DFT results

Within PBEsol+SOC, LaCoAl4 (Cmcm) is found to have a N(E) within ~0.4 eV of E<sub>F</sub> of 0.453 states/eV per atom.
Within DFT-LDA, monoclinic Ag<sub>2</sub>Ca<sub>4</sub>Sr (P2<sub>1</sub>/m, no. 11) is found to have a N(E) within ~0.4 eV of E<sub>F</sub> of 0.873 states/eV per atom.
Within r2SCAN+rVV10, trigonal MoNbS<sub>8</sub>W<sub>2</sub> (P3m1, no. 156) (ε_[1-100] = -2.4%, uniaxial) is found to have a N(E) within ~0.4 eV of E<sub>F</sub> of 0.194 states/eV per atom, a total energy per atom referenced to zero strain of 7.134 meV/atom and a uniaxial stress (+ tensile, − compressive) of -5.238 GPa.
MnCo2Ge (Fm-3m) was studied in DFT-LDA, where its N(E) within ~0.4 eV of E<sub>F</sub> equals 0.531 states/eV per atom and its largest atomic spin magnetic moment equals 2.909 Bohr magnetons. As measured, it has an ordered moment of 3.61 μB (for Mn, spin moment, neutron scattering).
orthorhombic BCoNi (Fmmm, no. 69) was studied in HSE06 hybrid DFT, where its N(E) within ~0.4 eV of E<sub>F</sub> equals 0.280 states/eV per atom, its degree of spin polarisation around E<sub>F</sub> equals -32.90 % and its largest atomic spin magnetic moment equals 1.773 Bohr magnetons.
orthorhombic BrI<sub>5</sub>Ti<sub>2</sub> (Amm2, no. 38) was studied in rVV10, where its N(E) within ~0.4 eV of E<sub>F</sub> equals 0.801 states/eV per atom and its largest atomic spin magnetic moment equals 0.010 Bohr magnetons.
Within rev-vdW-DF2, trigonal HfS<sub>4</sub>Ti (P-3m1, no. 164) (periodic 2/2 multilayer) is found to have a N(E) within ~0.4 eV of E<sub>F</sub> of 0.415 states/eV per atom.
tetragonal La<sub>2</sub>Rh<sub>4</sub>Sb<sub>3</sub>Y (P-4m2, no. 115) was studied in r2SCAN+D3(BJ)-ATM, where its N(E) within ~0.4 eV of E<sub>F</sub> equals 0.682 states/eV per atom.
trigonal Pt<sub>2</sub>Se<sub>8</sub>SnTi (P3m1, no. 156) was studied in optB88-vdW, where its N(E) within ~0.4 eV of E<sub>F</sub> equals 0.272 states/eV per atom.
The Pt<sub>Ir</sub> defect in rhombohedral IrV<sub>3</sub>Zr<sub>2</sub> (R-3m, no. 166) (25% Pt substitution) was studied in HSE06 hybrid DFT (remark: doubtful: the average over energy may be far from the value at the Fermi level itself, and can even change the other way), where its N(E) within ~0.4 eV of E<sub>F</sub> equals 0.471 states/eV per atom.
monoclinic Au<sub>3</sub>Co<sub>2</sub>Fe<sub>2</sub>Pt<sub>5</sub> (Cm, no. 8) was studied in r2SCAN meta-GGA, where its N(E) within ~0.4 eV of E<sub>F</sub> equals 0.596 states/eV per atom, its degree of spin polarisation around E<sub>F</sub> equals -55.51 % and its largest atomic spin magnetic moment equals 3.487 Bohr magnetons.
Within WC, Zr4C3 (Cmmm) is found to have a N(E) within ~0.4 eV of E<sub>F</sub> of 0.435 states/eV per atom.